DFT results

KTlBr2 (space group P4/mmm) by r²SCAN+rVV10 shifted to the HSE06 gap → photon energy at which the direct absorption coefficient reaches 1 μm⁻¹ 3.12 eV, calculated E_onset − E_g 0.06 eV, photon energy at which the direct absorption coefficient reaches 10 μm⁻¹ 3.91 eV, direct optical absorption coefficient α at λ = 589 nm 0.00 per μm, ideal solar conversion efficiency of a 0.5 micron thick PV cell without phonon-assisted absorption 3.2 %
C14H13NO7 (space group P21) by r²SCAN+rVV10 shifted to the HSE06 gap → photon energy at which the direct absorption coefficient reaches 1 μm⁻¹ 3.45 eV, calculated E_onset − E_g 0.06 eV, photon energy at which the direct absorption coefficient reaches 10 μm⁻¹ 3.45 eV, direct optical absorption coefficient α at λ = 589 nm 0.00 per μm, ideal solar conversion efficiency of a 0.5 micron thick PV cell without phonon-assisted absorption 1.4 %
Rb5SmO4 (space group Pmmn, orthorhombic) by r²SCAN+rVV10 shifted to the HSE06 gap (remark: 4f levels left out) → photon energy at which the direct absorption coefficient reaches 1 μm⁻¹ 4.05 eV, calculated E_onset − E_g 1.02 eV, photon energy at which the direct absorption coefficient reaches 10 μm⁻¹ 4.57 eV, direct optical absorption coefficient α at λ = 589 nm 0.00 per μm, ideal solar conversion efficiency of a 0.5 micron thick PV cell without phonon-assisted absorption 0.5 %
NaPbYBr6 (space group P-31c, trigonal) by r²SCAN shifted to the HSE06 gap + spin-orbit coupling → photon energy at which the direct absorption coefficient reaches 1 μm⁻¹ 3.60 eV, calculated E_onset − E_g 0.13 eV, photon energy at which the direct absorption coefficient reaches 10 μm⁻¹ 3.83 eV, direct optical absorption coefficient α at λ = 589 nm 0.00 per μm, ideal solar conversion efficiency of a 0.5 micron thick PV cell without phonon-assisted absorption 0.8 %
MgTeO3 (space group Pnma, orthorhombic) by r²SCAN shifted to the HSE06 gap → photon energy at which the direct absorption coefficient reaches 1 μm⁻¹ 4.77 eV, calculated E_onset − E_g 0.11 eV, photon energy at which the direct absorption coefficient reaches 10 μm⁻¹ 4.92 eV, direct optical absorption coefficient α at λ = 589 nm 0.00 per μm, ideal solar conversion efficiency of a 0.5 micron thick PV cell without phonon-assisted absorption 0.0 %
NaLi2CoF6 (space group P1, triclinic) by r²SCAN+U shifted to the HSE06 gap → photon energy at which the direct absorption coefficient reaches 1 μm⁻¹ 4.35 eV, calculated E_onset − E_g 0.04 eV, photon energy at which the direct absorption coefficient reaches 10 μm⁻¹ 5.24 eV, direct optical absorption coefficient α at λ = 589 nm 0.00 per μm, ideal solar conversion efficiency of a 0.5 micron thick PV cell without phonon-assisted absorption 0.0 %
CsKPbCl4 (space group I4mm, tetragonal) by r²SCAN+rVV10 shifted to the HSE06 gap → photon energy at which the direct absorption coefficient reaches 1 μm⁻¹ 3.46 eV, calculated E_onset − E_g 0.00 eV, photon energy at which the direct absorption coefficient reaches 10 μm⁻¹ 3.76 eV, direct optical absorption coefficient α at λ = 589 nm 0.00 per μm, ideal solar conversion efficiency of a 0.5 micron thick PV cell without phonon-assisted absorption 1.4 %
CaWF5 (space group P21/c, monoclinic) by r²SCAN+U shifted to the HSE06 gap → photon energy at which the direct absorption coefficient reaches 1 μm⁻¹ 4.89 eV, calculated E_onset − E_g 1.79 eV, photon energy at which the direct absorption coefficient reaches 10 μm⁻¹ 8.09 eV, direct optical absorption coefficient α at λ = 589 nm 0.00 per μm, ideal solar conversion efficiency of a 0.5 micron thick PV cell without phonon-assisted absorption 0.1 %
CsCaPmCl6 (space group P-31c, trigonal) by r²SCAN+rVV10 shifted to the HSE06 gap (remark: 4f levels left out) → photon energy at which the direct absorption coefficient reaches 1 μm⁻¹ 6.77 eV, calculated E_onset − E_g 0.03 eV, photon energy at which the direct absorption coefficient reaches 10 μm⁻¹ 6.83 eV, direct optical absorption coefficient α at λ = 589 nm 0.00 per μm, ideal solar conversion efficiency of a 0.5 micron thick PV cell without phonon-assisted absorption 0.0 %
Li3BiZn2O6 (space group C2/m, monoclinic) by r²SCAN shifted to the HSE06 gap → photon energy at which the direct absorption coefficient reaches 1 μm⁻¹ 3.90 eV, calculated E_onset − E_g 0.80 eV, photon energy at which the direct absorption coefficient reaches 10 μm⁻¹ 4.19 eV, direct optical absorption coefficient α at λ = 589 nm 0.00 per μm, ideal solar conversion efficiency of a 0.5 micron thick PV cell without phonon-assisted absorption 0.5 %
Ca2MgS3 (space group Immm) by r²SCAN shifted to the HSE06 gap → photon energy at which the direct absorption coefficient reaches 1 μm⁻¹ 4.62 eV, calculated E_onset − E_g 0.95 eV, photon energy at which the direct absorption coefficient reaches 10 μm⁻¹ 4.77 eV, direct optical absorption coefficient α at λ = 589 nm 0.00 per μm, ideal solar conversion efficiency of a 0.5 micron thick PV cell without phonon-assisted absorption 0.0 %
LiBeH3 (space group P-1, triclinic) by r²SCAN shifted to the HSE06 gap → photon energy at which the direct absorption coefficient reaches 1 μm⁻¹ 6.22 eV, calculated E_onset − E_g 0.20 eV, photon energy at which the direct absorption coefficient reaches 10 μm⁻¹ 6.38 eV, direct optical absorption coefficient α at λ = 589 nm 0.00 per μm, ideal solar conversion efficiency of a 0.5 micron thick PV cell without phonon-assisted absorption 0.0 %
Mg(NO3)2·2H2O (space group P21/c, monoclinic) by r²SCAN+rVV10 shifted to the HSE06 gap → photon energy at which the direct absorption coefficient reaches 1 μm⁻¹ 5.65 eV, calculated E_onset − E_g 0.10 eV, photon energy at which the direct absorption coefficient reaches 10 μm⁻¹ 6.50 eV, direct optical absorption coefficient α at λ = 589 nm 0.00 per μm, ideal solar conversion efficiency of a 0.5 micron thick PV cell without phonon-assisted absorption 0.0 %
C13H14Cl2CoN2 (space group P21/m) by r²SCAN+rVV10 shifted to the HSE06 gap → photon energy at which the direct absorption coefficient reaches 1 μm⁻¹ 4.23 eV, calculated E_onset − E_g 0.18 eV, photon energy at which the direct absorption coefficient reaches 10 μm⁻¹ 5.46 eV, direct optical absorption coefficient α at λ = 589 nm 0.00 per μm, ideal solar conversion efficiency of a 0.5 micron thick PV cell without phonon-assisted absorption 0.0 %
Zn2FeTa2O8 (space group C2/c, monoclinic) by r²SCAN+U shifted to the HSE06 gap → photon energy at which the direct absorption coefficient reaches 1 μm⁻¹ 3.29 eV, calculated E_onset − E_g 0.15 eV, photon energy at which the direct absorption coefficient reaches 10 μm⁻¹ 4.66 eV, direct optical absorption coefficient α at λ = 589 nm 0.00 per μm, ideal solar conversion efficiency of a 0.5 micron thick PV cell without phonon-assisted absorption 1.8 %
K3PuO4(OH)2·2H2O (space group P21/c, monoclinic) by r²SCAN shifted to the HSE06 gap → photon energy at which the direct absorption coefficient reaches 1 μm⁻¹ 4.22 eV, calculated E_onset − E_g 0.53 eV, photon energy at which the direct absorption coefficient reaches 10 μm⁻¹ 4.28 eV, direct optical absorption coefficient α at λ = 589 nm 0.00 per μm, ideal solar conversion efficiency of a 0.5 micron thick PV cell without phonon-assisted absorption 0.0 %